Task: estimate the r2SCAN+D3(BJ) result for Rb2CdTiO4 (I-4).
Answer: cell volume (16 atoms) 291.5 Å³

Task: estimate the PBEsol+U result for ordered Sn0.5Si0.5O2 (F-43m).
Answer: cell volume 537.5 Å³, number of atoms in the cell 24 and volume per atom 22.40 Å³

Task: estimate the EAM (force field) result for D0a MoNi3 (remark: doubtful: it relaxed to a cell whose proportions differ from the given one's by over 8%).
Answer: cell volume (Z = 2) 95.69 Å³

Task: estimate the PBEsol result for Hf2N2Se (P6_3/mmc).
Answer: cell volume (10 atoms) 147.1 Å³

Task: estimate the r2SCAN+rVV10 result for Lu4Zr3O12 (P-1).
Answer: cell volume 241.3 Å³ and number of atoms in the cell 19

Q: What does r2SCAN give for Sm2ZrS5 (Pnma)?
A: The cell volume (Z = 4) is 674.9 Å³.

Q: What does r2SCAN give for Mn2Fe2Ni2GaAl (P-4m2)?
A: The cell volume is 96.08 Å³ and the number of formula units Z is 1.

Task: estimate the r2SCAN result for Ni3In2Sn3 (R-3m).
Answer: cell volume (hexagonal axes) 456.7 Å³, number of formula units Z 3 and volume per atom 19.03 Å³

Task: estimate the PET-OMat-S (machine-learned potential) result for Y5N3P2 (R-3m).
Answer: cell volume (hexagonal axes) 528.5 Å³ and number of formula units Z 3

Q: What does rVV10 give for HfSn2S6 (P-31m)?
A: The cell volume (9 atoms) is 213.1 Å³.

Q: What does PBEsol give for MgTi4O8 (R-3m)?
A: The cell volume (hexagonal axes) is 432.4 Å³, the number of formula units Z is 3 and the volume per atom is 11.09 Å³.

Task: estimate the r2SCAN result for Au2RuO6 (P-4n2).
Answer: cell volume (36 atoms) 460.8 Å³